Simulation summary

We ran PBEsol on CuZn2As2O8 (space group P-1, #2) and found that its unit-cell volume (Z = 1) is 157.5 Å³.
When BaLaSb3 (space group Fmmm) is calculated with PBE, the unit-cell volume (Z = 8) is 1399 Å³.
When ScNi3 (space group Pm-3m, #221) is calculated with PBEsol, the unit-cell volume is 48.77 Å³ and the number of atoms in the cell is 4.
When MoAl (space group R-3m) is calculated with revPBE, the unit-cell volume (hexagonal axes, 6 atoms) is 94.68 Å³ and the volume per atom is 15.78 Å³.
We ran r²SCAN on ordered TaW4.5Mo0.5 (space group P-3m1, #164) and found that its unit-cell volume (12 atoms) is 194.5 Å³.
We ran r²SCAN on Cr3Si-type Nb3Pt and found that its unit-cell volume (8 atoms) is 138.0 Å³.
When InGa3Sb4 (space group R3m, #160) is calculated with PBE+D3(BJ), the unit-cell volume (hexagonal axes) is 728.9 Å³ and the number of formula units Z is 3.
We ran r²SCAN on Sc3Zr3Ru3CuPt2 (space group Imm2) and found that its unit-cell volume is 414.9 Å³ and its number of formula units Z is 2.
When VCr2 (space group I4/mmm, #139) is calculated with r²SCAN, the unit-cell volume is 70.84 Å³ and the number of atoms in the cell is 6.
We ran PBEsol on PbTi2SiO8 (space group P3m1, #156) and found that its unit-cell volume is 290.4 Å³ and its number of atoms in the cell is 12.
We ran r²SCAN on Pd2PTe3 (space group P-3m1, #164) and found that its unit-cell volume (Z = 2) is 279.7 Å³.
We ran r2SCAN+rVV10 on Cd3SbCl3 (space group Pm, #6) and found that its unit-cell volume is 223.7 Å³, its number of atoms in the cell is 7 and its volume per atom is 31.96 Å³.